Na2BaCoV2O8 (P-3) was studied in r2SCAN+U, where its B0 equals 79 GPa.
Ti2PbO5 (Pmmn, #59) was studied in r2SCAN meta-GGA, where its B0 equals 54 GPa.
Within SG4, CuRuNb (I4mm, #107) is found to have a B0 of 222 GPa.
Pd3Ni3Ta2Mg4 (P4/mmm, #123) (at the lattice parameters of Mg4Ta2Pd3Pt3) was studied in PET-OMat-S (machine-learned potential), where its B0 equals 77 GPa.
Within r2SCAN meta-GGA, Al16Ir7Mg6 (Fm-3m, #225) is found to have a B0 of 140 GPa.
Within r2SCAN meta-GGA, K6Na14MgTl18 (Pm-3) is found to have a B0 of 19 GPa.
Within r2SCAN+rVV10, MgCaCs2As2 (P-4m2, #115) is found to have a B0 of 25 GPa.
C6H9N3Te2 (P2_1, #4) was studied in PET-MAD-S 1.6+D3(BJ) (machine-learned potential), where its B0 equals 12 GPa.
Within DFT (PBEsol), Sc2CO (R-3m, #166) is found to have a B0 of 173 GPa.
CuYTe2 (P2/m, #10) was studied in r2SCAN+rVV10, where its B0 equals 50 GPa.
Within r2SCAN+rVV10, Rb2Ge2O3 (R-3m, #166) is found to have a B0 of 38 GPa.
Sr3Pt7Zn2 (R-3m) was studied in r2SCAN meta-GGA, where its B0 equals 132 GPa.